Computed values

| Formula | Method | Result |
|---|---|---|
| TaN(10-10) (P-62m) on a ZnCr2O4(111) (Fd-3m) substrate | r²SCAN+rVV10 | shortest distance across 1.89 Å |
| TiAl(001) (P4/mmm) on an In2Si2O7(110) (C2/m) substrate | r²SCAN+rVV10 | shortest distance across 1.99 Å; interface dipole 0.59 eV |
| P63/mcm Hf5Si3(10-10) on Fm-3m NaCl(110) | r²SCAN+rVV10 | shortest distance across 2.62 Å; interface dipole 1.56 eV |
| Dy(10-11) (P6_3/mmc) on a CaO(100) (Fm-3m) substrate | r²SCAN+rVV10 | shortest distance across 2.35 Å; interface dipole 2.85 eV |
| Pbam Ti9Se2(010) on P63mc AlN(10-10) | r²SCAN+rVV10 | shortest distance across 2.02 Å; interface dipole 0.500 eV |
| I41md NbP(001) on Im-3m Li(100) | r²SCAN+rVV10 | shortest distance across 2.47 Å |
| Pt(110) (Fm-3m) on a SrNiF6(11-20) (R-3m) substrate | r²SCAN+rVV10 | shortest distance across 2.08 Å; interface dipole -2.06 eV |
| Pn-3m SiC2N4(111) on R3m MoS2(0001) | r²SCAN+rVV10 | shortest distance across 2.33 Å |
| RhTe(10-10) (P6_3/mmc) on a Si3N4(10-10) (P6_3/m) substrate | r²SCAN+rVV10 | shortest distance across 2.08 Å; interface dipole -1.02 eV |
| TiRu(100) (Pm-3m) on an AlF3(01-12) (R-3c) substrate | r²SCAN+rVV10 | shortest distance across 2.01 Å; interface dipole -2.12 eV |
| VRh3(110) (Pm-3m) on a CrSi2(10-10) (P6_222) substrate | r²SCAN+rVV10 | shortest distance across 2.27 Å |
| Ni3C(01-12) (R-3c) on an InF3(0001) (R-3c) substrate | r²SCAN+rVV10 | shortest distance across 1.92 Å; interface dipole -1.27 eV |